Calculated properties

At the HLE17 level, Ti2CN4 (P-3m1) shows a mean electron effective mass of 1.18 electron masses.
At the r²SCAN level, YRb2Te3O12 (R-3m) shows a field gradient Vzz (Rb) of -1.09 ×10²¹ V/m², a field gradient's asymmetry (Rb) of 0.00, a quadrupole coupling size (Rb) of 3.50 MHz, a highest NQR line (Rb) of 1.75 MHz, a field gradient Vzz (Y) of -1.83 ×10²¹ V/m² and a field gradient's asymmetry (Y) of 0.00.
According to r²SCAN, Al2InRh2NiHf3 (Amm2) has a mean Bader basin volume (Hf) of 14.0 Å³, a mean Bader basin volume (Ni) of 21.5 Å³, a mean Bader basin volume (Rh) of 24.4 Å³, a mean Bader basin volume (In) of 19.8 Å³ and a mean Bader basin volume (Al) of 10.0 Å³.
At the r²SCAN level, CuBSeS (Cc) shows a hole mass (at 6° from the normal to the bc plane) of 0.23 m_e, a hole mass (along b) of 0.83 m_e and a hole mass (at 6° from c) of 2.0 m_e.
At the r²SCAN level, Au3Cu2Sr (P6/mmm) shows a resistivity times mean free path along worst axis of 13.2 ×10⁻¹⁶ Ω m².
According to r²SCAN, Fe6CdSi (R-3m) has a formation energy of 0.1 eV per atom.
According to r²SCAN, RhFeYGe2 (I-4m2) has an electrons per atom (filled shells, Ge 4s) of 1.3, a band centre from the Fermi level (filled shells, Ge 4s) of -9.62 eV, an electrons per atom (filled shells, Ge 4p) of 3.1 and a band centre from the Fermi level (filled shells, Ge 4p) of -3.71 eV.
According to TPSS, Sc2O3 (R-3) (remark: doubtful: it includes the strain energy of another functional's geometry) has an energy relative to the C2/m structure of 6.59 meV/atom.
At the HSE level, PdMg5 (P-62m) shows a lowest optical phonon at the zone centre (negative if imaginary) of 80.06 cm⁻¹.
According to r²SCAN, AuVHf2 (P4/nmm) has a density of 13.48 g/cm³, an energy above competing phases of 23 meV/atom, a cohesive energy of 5.53 eV/atom and a states at Fermi level of 0.49 per eV per atom.
According to r2SCAN shifted to the HSE06 gap, K2TeO4 (Fddd) has a refractive index at 589 nm (along a) of 1.63, a refractive index at 589 nm (along b) of 1.65 and a refractive index at 589 nm (along c) of 1.62.
According to r2SCANh, BeLa7Ca16Sb8O48 (P1) (remark: the magnetic order is undecided) has a largest atomic moment of 0.69 μB and a magnetisation of 0.01 T.
At the LDA level, MnCs2F6 (P-3m1) (-2% (0001) biaxial strain) shows a calculated band gap of 2.2 eV.
According to LAK, SnGaTi4 (P-6m2) has a formation energy of -0.3 eV per atom.
According to r2SCAN+rVV10, Pm-3m KHgF3(110) on P42/nmc HfO2(100) has a work of separation of 1.83 J/m², a shortest distance across of 2.02 Å and an interface dipole of 0.36 eV.
At the r²SCAN level, the (110) facet of GaIn2Sc2N5 (C2/m) (12.1 Å slab) shows a mean distance to the nearest neighbour of 2.103 Å, a distance between the film's outermost nuclei of 11.38 Å and a shortest distance between two atoms of 1.942 Å.